Simulation summary

| Formula | Space group | Theory | Result |
|---|---|---|---|
| tetragonal Y2Rh3IrSi4 | P-4m2, no. 115 | r2SCAN | resistivity × MFP, worst axis 24.7 ×10⁻¹⁶ Ω m² |
| orthorhombic Tm3Ru | Pnma, no. 62 | r2SCAN | resistivity × MFP, worst axis 50.2 ×10⁻¹⁶ Ω m² |
| orthorhombic Pt4AgZn8 | Pmm2, no. 25 | r2SCAN | resistivity × MFP, worst axis 23.6 ×10⁻¹⁶ Ω m² |
| tetragonal Hf5Fe4Rh | P4/mmm, no. 123 | r2SCAN | resistivity × MFP, worst axis 73.5 ×10⁻¹⁶ Ω m² |
| MgRu4Si3 | P4/mmm | r2SCAN | resistivity × MFP, worst axis 10.5 ×10⁻¹⁶ Ω m² |
| orthorhombic La11Ni4In9 | Cmmm, no. 65 | r2SCAN | resistivity × MFP, worst axis 75.5 ×10⁻¹⁶ Ω m² |
| tetragonal ScPt5Zn4 | P4/mmm, no. 123 | r2SCAN | resistivity × MFP, worst axis 20.0 ×10⁻¹⁶ Ω m² |
| monoclinic CaMg3Sn2 | C2/m, no. 12 | r2SCAN | resistivity × MFP, worst axis 229 ×10⁻¹⁶ Ω m² |
| rhombohedral Y3Fe8Ni | R-3m, no. 166 | r2SCAN | resistivity × MFP, worst axis 25.2 ×10⁻¹⁶ Ω m²; transport spin polarization 24 % |
| tetragonal NbV2Mo3 | P4/mmm, no. 123 | r2SCAN | resistivity × MFP, worst axis 8.82 ×10⁻¹⁶ Ω m² |
| tetragonal Sc5Ni4Al | P4/mmm, no. 123 | r2SCAN | resistivity × MFP, worst axis 14.1 ×10⁻¹⁶ Ω m² |
| orthorhombic ScCo2AlC | Cmcm, no. 63 | r2SCAN | resistivity × MFP, worst axis 21.2 ×10⁻¹⁶ Ω m² |
| orthorhombic La2Cu2Sn3 | Cmcm, no. 63 | r2SCAN | resistivity × MFP, worst axis 104 ×10⁻¹⁶ Ω m² |
| Pd2PtSn8 | P-1 | r2SCAN | resistivity × MFP, worst axis 24.9 ×10⁻¹⁶ Ω m² |
| orthorhombic BaSrCuS3 | Cmcm, no. 63 | r2SCAN+rVV10 | resistivity × MFP, worst axis 419 ×10⁻¹⁶ Ω m² |
| tetragonal ScRh2Si2 | I4/mmm, no. 139 | r2SCAN | resistivity × MFP, worst axis 19.0 ×10⁻¹⁶ Ω m² |